Calculated properties

r²SCAN gives TiNiAg [#107] an absorption of a small sphere in water (400 to 700 nm) of 9.4 μm²/μm³ and an absorption of a small sphere in water (700 to 1350 nm) of 4.7 μm²/μm³. PBEsol+U predicts that Ag3IrF7 [#8] has a static permittivity of 9.9. r²SCAN predicts that RhIrGe4 [#15] has a reflectance (450 nm) of 47 %, a reflectance (550 nm) of 54 %, a reflectance (633 nm) of 63 % and a reflectance (650 nm) of 64 %. r²SCAN+rVV10 gives Na2CaHgSb2 [#26] an electrons per atom (filled shells, Hg 5d) of 9.9, a band centre from the valence band top (filled shells, Hg 5d) of -7.58 eV, an electrons per atom (filled shells, Sb 5s) of 1.8, a band centre from the valence band top (filled shells, Sb 5s) of -9.15 eV, an electrons per atom (filled shells, Sb 5p) of 4.6 and a band centre from the valence band top (filled shells, Sb 5p) of -2.01 eV. r²SCAN gives Fe66P22B12 glass (remark: a learned potential made the glass) a harmonic heat capacity (500 K) of 0.523 J/(g K) and a harmonic heat capacity (600 K) of 0.532 J/(g K). r²SCAN gives K2CdSiSe4 [#121] a lowest optical phonon at the zone centre (negative if imaginary) of 62.23 cm⁻¹. HSE06+BSE gives CO2-III (+2.4% uniaxial strain along [100]) a binding energy of the lowest direct exciton of 4.905 eV and a refractive index at 589 nm with excitons of 1.498. Measurements on unstrained CO2 (solid, Pa-3) find a refractive index of 1.41 (at 589 nm). r²SCAN+rVV10 gives Tl2Bi2SnS6 [#162] an energy above hull of 54 meV/atom, a cohesive energy of 3.34 eV/atom, a density of 6.26 g/cm³ and a formation energy with spin-orbit coupling of -0.362 eV/atom. r²SCAN+rVV10 with HSE06 band edges predicts that the hexagonal BN (0001)/CsAu (110) heterojunction has a valence offset (film less substrate) of -3.13 eV and a conduction offset (film less substrate) of 1.32 eV. r²SCAN predicts that TiTa3Se6 [#182] has an energy of formation of -1.06 eV per atom. r²SCAN predicts that Cr2Pd9Sn [#123] has a shear modulus of 53.8 GPa, a Young's modulus of 146 GPa, a Poisson ratio of 0.36, a density of 10.8 g/cm³, a hydrostatic bulk modulus of 168 GPa and a universal anisotropy index of 1.5. r²SCAN gives the (001) facet of Sc5Te2 [#63] a surface energy of 0.89 J/m². r²SCAN gives BaAg2C2O6 [#147] a calculated smallest direct gap of 3.402 eV. GGA-PBEsol predicts that ordered Mg0.5Zn0.5PtO3 [#146] has a volume of 10.5 Å³ per atom. r²SCAN gives CoCu2Ni2 [#107] a density of states within about 0.4 eV of the Fermi level of 0.916 states/eV per atom, a spin polarisation near the Fermi level of -57.96 % and a largest spin moment on one atom of 1.985 μB. r²SCAN predicts that Nb2V2W3 [#12] has an absorption of a small sphere in water (400 to 700 nm) of 11 μm²/μm³ and an absorption of a small sphere in water (700 to 1350 nm) of 4.2 μm²/μm³.